Computed values

At the PBE level, Li₃Ge [#65] shows a cell volume V of 523.2 Å³, a number of atoms in the cell of 32 and a volume per atom of 16.35 Å³.

According to r²SCAN, AlLaO [#129] has a cell volume V (Z = 2) of 135.5 Å³ and a volume per atom of 22.58 Å³.

According to PET-OMat-S (machine-learned potential), Co₂VTiSi₂ [#11] has a cell volume V (12 atoms) of 150.4 Å³.

At the r2SCAN+rVV10 level, TlSbSe₂ [#166] shows a cell volume V (hexagonal axes, Z = 3) of 338.2 Å³.

At the PBEsol level, AlPt₂Lu [#225] shows a cell volume V of 270.0 Å³ and a number of atoms in the cell of 16.

At the PET-OMAD-S (machine-learned potential) level, GaMgLi₂ [#225] shows a cell volume V (Z = 4) of 260.1 Å³ and a volume per atom of 16.26 Å³.

According to revPBE, La₅Ge₃ [#193] has a cell volume V of 501.0 Å³ and a number of atoms in the cell of 16.

According to EAM (force field), NiCoFe₂ [#123] has a cell volume V (4 atoms) of 45.47 Å³.